| Formula | Space group | Functional | Remark | Result |
|---|---|---|---|---|
| AuCdSb | F-43m | PET-OMat-S (machine-learned potential) | - | unit-cell volume 301.0 Å³; number of atoms in the cell 12; volume per atom 25.08 Å³ |
| Nb5CN4 | I4/m | PET-OMat-S (machine-learned potential) | - | unit-cell volume (20 atoms) 223.4 Å³ |
| AlBN2 | R3m | PET-MAD-S 1.6 (machine-learned potential) | - | unit-cell volume (hexagonal axes, Z = 3) 97.98 Å³ |
| Cs2NaSbSe4 | I-42m | LDA+SOC | - | unit-cell volume 513.4 Å³; number of formula units Z 2 |
| Pt2Si | I4/mmm | PET-OMAD-S (machine-learned potential) | doubtful | unit-cell volume (Z = 2) 91.41 Å³ |
| CaNi3ZnAl | P2/m | PET-OMat-S (machine-learned potential) | - | unit-cell volume 90.45 Å³; number of formula units Z 1 |
| Cd15PdTe15 | Pmn2_1 | DFT-r2SCAN | - | unit-cell volume 2131 Å³; number of atoms in the cell 62 |
| Zr4I8Br3Cl | Cm | HSE06+D3 | - | unit-cell volume 1239 Å³; number of atoms in the cell 32 |
| K8Li5Be7AlF30 | Pmm2 | r2SCAN+rVV10 | - | unit-cell volume 790.0 Å³; number of atoms in the cell 51 |
| zinc-blende SiGe | F-43m | DFT-PBEsol | - | unit-cell volume 171.6 Å³; number of atoms in the cell 8 |
| Y4HfN5 | I4/m | DFT-r2SCAN | - | unit-cell volume (20 atoms) 277.8 Å³ |
| antiperovskite Ni3InN | - | r2SCAN+rVV10 | - | unit-cell volume (5 atoms) 55.95 Å³ |
| FeAlO3 | R3c | r2SCAN+U | - | unit-cell volume (hexagonal axes, 30 atoms) 278.4 Å³; volume per atom 9.280 Å³ |
| Ta2WAl | P4/mmm | LAK | - | unit-cell volume (Z = 1) 69.40 Å³ |
| Sr4Pt4SiP3 | R3 | DFT-r2SCAN | - | unit-cell volume (hexagonal axes, Z = 3) 795.2 Å³; volume per atom 22.09 Å³ |
| Cu3Co4Ag | Cm | DFT-PBEsol | - | unit-cell volume 185.5 Å³; number of atoms in the cell 16; volume per atom 11.59 Å³ |
| wurtzite ZnO | - | DFT-PBE | - | unit-cell volume (4 atoms) 49.34 Å³ |
| SrNiO2 | Cmcm | r2SCAN+U+rVV10 | - | unit-cell volume 218.2 Å³; number of atoms in the cell 16 |
| BrCl | Cmcm | rev-vdW-DF2 | - | unit-cell volume (Z = 4) 228.6 Å³ |
| RhZn2Ga | P2_1/m | PET-OMAD-S (machine-learned potential) | - | unit-cell volume 110.0 Å³; number of formula units Z 2; volume per atom 13.75 Å³ |
| MnCoPt | P4/nmm | DFT-r2SCAN | - | unit-cell volume (6 atoms) 81.24 Å³ |
| CaY2O4 | Fd-3m | DFT-r2SCAN | - | unit-cell volume 884.8 Å³; number of formula units Z 8 |
| Pd4ZrSi | P-6 | DFT-r2SCAN | - | unit-cell volume (18 atoms) 280.9 Å³ |
| Ra2SrF6 | Immm | DFT-HSE06 | - | unit-cell volume 358.7 Å³; number of formula units Z 2; volume per atom 19.93 Å³ |